Calculations on ordered Mg₀.₅Zn₁.₅CoSi (P3m1, No. 156) with r²SCAN yield a computed band gap of 0.00 eV.
With r²SCAN, we obtain for K₃AsO₃S (R3c, No. 161) a computed band gap of 3.94 eV.
With r2SCAN+rVV10, we obtain for C₁₀H₁₆Br₂N₂Ni (P1̄, No. 2) a computed band gap of 2.11 eV.
With HSE, we obtain for Ga₂Mn₃O₈ (C2/m, No. 12) a computed band gap of 2.48 eV.
With SCAN, we obtain for ordered In₂Al₀.₅Ga₂.₅As₄Bi (C2, No. 5) (+2.25% shear strain between [010] and [100]) a computed band gap of 0.00 eV.
With GGA-PBEsol, we obtain for ordered W₀.₅Mo₀.₅O₃ (R3m, No. 160) (at 4 GPa) a computed band gap of 1.71 eV.
With GGA-PBEsol, we obtain for Sc₃TeSe(010) (P2₁/m, No. 11) (7.8 Å film) a computed band gap of 0.00 eV.
With AM05, we obtain for HfAg₃NaS₄ (P4̄3m, No. 215) a computed band gap of 1.34 eV.
With HSE06+D3(BJ), we obtain for GeBiTe₂Se (C2, No. 5) (-0.5% biaxial strain in the (001) plane) a computed band gap of 0.42 eV.
With HSE, we obtain for LiBS2O8 (Pc) a computed band gap of 8.53 eV.
With HSEsol, we obtain for Pb₃SeTe₂ (I4/mmm, No. 139) a computed band gap of 0.79 eV.
Calculations on NiGaSi2O6 (R3) with BLYP yield a computed band gap of 0.00 eV.
Calculations on AgMg3Cl8 (C2/m) with HSE yield a computed band gap of 1.37 eV.
Calculations on Sn₂Ni(010) (Pnma, No. 62) (6.0 Å film) with HSE yield a computed band gap of 0.00 eV.
Calculations on GaAgP₂Se₅S (P1, No. 1) with evGW0@r2SCAN yield a computed band gap of 1.79 eV.
With TASK, we obtain for GaCuTeS (Cc, No. 9) a computed band gap of 1.39 eV.